Crystal & Symmetry & Functional & Remark & Result \\
\hline
Ni10Cu8O & P-3m1 & DFT (r2SCAN) & - & cell volume (38 atoms) 416.5 Å³ \\
trigonal KMgLuH6 & P3m1, No. 156 & SevenNet-0 (machine-learned potential) & doubtful: it relaxed to a cell whose proportions differ from the given one's by over 8% & unit cell volume (Z = 1) 95.75 Å³; volume per atom 10.64 Å³ \\
orthorhombic Sr7PbCu24O32 & Pmmm, No. 47 & r2SCAN+U & - & unit cell volume 854.4 Å³; number of atoms in the cell 64 \\
FeB-type ZrGe & - & MACE-MPA-0 (machine-learned potential) & - & unit-cell volume (Z = 4) 151.3 Å³ \\
monoclinic Hf4Pd3Pt & Pm, No. 6 & DFT (r2SCAN) & - & volume of the unit cell 148.2 Å³; number of atoms in the cell 8 \\
orthorhombic Ti2GaB3 & Imm2, No. 44 & PET-OMat-S (machine-learned potential) & - & unit cell volume (12 atoms) 126.4 Å³ \\
chalcopyrite BeSnAs2 & I-42d & HSE06+D3 & - & cell volume 338.6 Å³; number of atoms in the cell 16 \\
Ba4SbS2 & Cmcm & r2SCAN+rVV10 & - & unit-cell volume 1073 Å³; number of formula units Z 4 \\
β-tridymite SiO2 & - & MACE-MPA-0 (machine-learned potential) & - & volume of the unit cell (Z = 4) 207.5 Å³; volume per atom 17.29 Å³ \\
rhombohedral Ni4PdCuSn2 & R-3m, No. 166 & DFT (PBEsol) & - & unit cell volume (hexagonal axes) 316.8 Å³; number of atoms in the cell 24 \\
cubic Li3Zn & Fm-3m, No. 225 & DFT (r2SCAN) & - & unit cell volume (16 atoms) 262.2 Å³ \\
orthorhombic ZrPdIn2 & Cmcm, No. 63 & r2SCAN+SOC & - & unit-cell volume (16 atoms) 324.2 Å³; volume per atom 20.27 Å³ \\